## SnPt₂Mg₈ (C2/m, #12)
DFT-r2SCAN results
perceptual lightness L*: 86
a* value: -1
b* value: 2
CIE 1976 a,b chroma: 3

## BiBa₈Sb₃Br₄ (R3̄m, #166)
r2SCAN+rVV10 results
Ba–Sb nearest-neighbor distance: 3.41 Å
Ba–Bi nearest-neighbor distance: 3.44 Å
Ba–Br nearest-neighbor distance: 3.51 Å